Calculated properties

Au3Li [P63/mmc] by DFT-PBEsol -> formation energy per atom -0.4 eV per atom
chalcopyrite BeGeAs2 by hybrid DFT (HSE06) -> formation energy per atom -0.2 eV per atom